First-principles data

SrFe2S3 (space group Pmc2_1, no. 26)
functional: DFT (r2SCAN)
net magnetic moment μ: 0.0 Bohr magnetons per atom